Calculated properties

At the the Boltzmann equation for a metal (on r²SCAN's electron-phonon coupling, with PBEsol's spin-orbit correction) level, TaMo2Be2 (P4/mbm) shows a r2SCAN electron mean free path at 300 K, including any spin-orbit correction of 11.9 nm, a resistivity due to electron-phonon scattering at 300 K of 13.77 μΩ cm, a r2SCAN square-wire resistivity ρ (w = 8 nm, T = 300 K, any SOC correction included) of 14.8 μΩ cm, an electron transport relaxation time τ$_{tr}$ at 300 K (Drude model, r2SCAN, incl. any SOC correction) of 21.6 fs, a resistivity anisotropy ρ$_{max}$/ρ$_{min}$ (r2SCAN, with any spin-orbit correction) of 3.23 and a r2SCAN electron-phonon resistivity at 300 K in the lowest-resistivity direction, including any SOC correction of 7.44 μΩ cm. At the phonons alone in r²SCAN, at 300 K level, Zr2Be2Zn (Cmmm) shows a r2SCAN electron mean free path at 300 K, including any spin-orbit correction of 4.8 nm and a r2SCAN electron-phonon resistivity at 300 K, SOC-corrected where applicable of 32.15 μΩ cm. According to the Boltzmann equation for a metal (on r²SCAN's electron-phonon coupling, with PBEsol's spin-orbit correction), Pd$_{2}$BiTe$_{2}$ (P6$_{3}$/mmc) has a r2SCAN electron mean free path at 300 K, including any spin-orbit correction of 4.7 nm, a r2SCAN electron-phonon resistivity at 300 K, SOC-corrected where applicable of 40.82 μΩ cm, a r2SCAN square-wire resistivity ρ (w = 8 nm, T = 300 K, any SOC correction included) of 51.9 μΩ cm, an electron transport relaxation time τ$_{tr}$ at 300 K (Drude model, r2SCAN, incl. any SOC correction) of 7.9 fs, a ratio of the resistivity along the least conductive direction to that along the most conductive of 1.72 and a phonon-limited electrical resistivity at 300 K in the lowest-resistivity direction of 35.14 μΩ cm. At the phonons alone in r²SCAN, at 300 K level, GaY$_{4}$Ge$_{3}$ (Pmm2) shows a r2SCAN electron mean free path at 300 K, including any spin-orbit correction of 6.4 nm and a r2SCAN electron-phonon resistivity at 300 K, SOC-corrected where applicable of 32.81 μΩ cm.